First-principles data

Mg2VO3 (space group No. 139), temperature: 300 by Boltzmann equation in r2SCAN => mean fractional phonon linewidth at room temperature from r²SCAN Boltzmann transport calculations 0.81 %, off-diagonal share of the lattice thermal conductivity at room temperature from r2SCAN Boltzmann transport 1.21 %
Y3InO6 (space group No. 206), temperature: 300, grain: 20 by Boltzmann equation in r2SCAN => mean fractional phonon linewidth at room temperature from r²SCAN Boltzmann transport calculations 1.72 %
AuAlTe2 (space group No. 122), temperature: 300 by Boltzmann equation in r2SCAN+rVV10 => mean fractional phonon linewidth at room temperature from r²SCAN Boltzmann transport calculations 12.91 %